DFT results

Calculations on rubidium tetrafluoroborate [F-43m, no. 216] with DFT-r2SCAN yield an ε_p of occupied Rb states of -6.33 eV.

With r2SCAN+rVV10, we obtain for Hg2As3I [C2/c] a theoretical E_g of 1.01 eV.

With r2SCAN+rVV10, we obtain for CdMnSe2 [P-4m2, no. 115] an electron effective mass of 0.24 m_e.

Calculations on Cs4BiMgCl3 [P4/nmm, no. 129] with r2SCAN+rVV10 yield a density of 3.93 g cm⁻³, a signed distance to the hull of all other phases (positive above) of 36 meV per atom and a cohesive energy E_c of 3.01 eV atom⁻¹.

With DFT-r2SCAN, we obtain for BaAgH3 [Pm-3m, no. 221] a density of 5.95 g cm⁻³, a signed distance to the hull of all other phases (positive above) of 39 meV per atom, a cohesive energy E_c of 2.73 eV atom⁻¹ and a D(E_F) of 0.04 per eV per atom.

With r2SCAN+rVV10, we obtain for ordered Sr0.5Ca0.5Cu [P-6m2, no. 187] a magnetic moment of 0.00 μB per atom.

Calculations on BiRh2Te2 [P63/mmc, no. 194] with DFT-r2SCAN yield a mean atomic volume of 23.6 Å³/atom.

Calculations on CuAu-type In0.5Ga0.5P with DFT-PBEsol yield a shear modulus (VRH average) of 40.46 GPa, a Hill Young's modulus E_H of 102.8 GPa, a maximum phonon frequency at Γ (simulation cell) of 340.3 cm-1, a mixing enthalpy with respect to F-43m InP and F-43m GaP of 24.40 meV per atom, a Hill-averaged Poisson ratio of 0.270 and a longitudinal acoustic velocity (polycrystalline average) of 5.331 km/s.